DFT results

GaHfW (space group Pmmn) | r2SCAN | density of states at the Fermi level: 0.38 per eV per atom
C₂₈H₁₄I₂N₄S₁₂ (space group P1̄) | r2SCAN+rVV10 | density of states at the Fermi level: 0.12 per eV per atom
Mg2InBi (space group P4/mmm) | r2SCAN+rVV10 | density of states at the Fermi level: 0.32 per eV per atom
RuRh3Pt4 (space group C2/m) | r2SCAN | density of states at the Fermi level: 1.46 per eV per atom
Au₃Ga₄GeLa₂ (space group P4̄m2) | r2SCAN | density of states at the Fermi level: 0.36 per eV per atom
Ca₂Ir₁₂P₇ (space group P3̄) | r2SCAN | density of states at the Fermi level: 0.51 per eV per atom
CuLa₂Si (space group Amm2) | r2SCAN | density of states at the Fermi level: 0.67 per eV per atom
GePt₂Si₂ (space group P2₁/m) | r2SCAN | density of states at the Fermi level: 0.31 per eV per atom